First-principles data

RaOs₂F₁₂ (P1̄) by r2SCAN+rVV10 => EFG tensor eigenvalue Vzz for Ra 9.04 ×10²¹ V/m², EFG asymmetry (Ra) 0.40
RbLiPuBr₅ (C2/c) by r2SCAN+rVV10 => energy above the convex hull 57 meV/atom, cohesive energy (E_coh) 3.57 eV/atom, mass density 4.36 g cm⁻³, E_form (SOC) -1.858 eV/atom
Sc2S3 (P-1) by DFT (r2SCAN) => n-type DOS effective mass 3.7 m₀, effective density of states for electrons at T = 300 K 1.8e+20 cm⁻³, gap to the next-higher conduction band 0.09 eV, mh* 0.76 m₀, density of states effective mass of holes 1.2 m₀, valence-band effective DOS at 300 K 3.5e+19 cm⁻³
YIrSb (P6̄2m) by DFT (r2SCAN) => DOS at EF with SOC 0.47 per eV per atom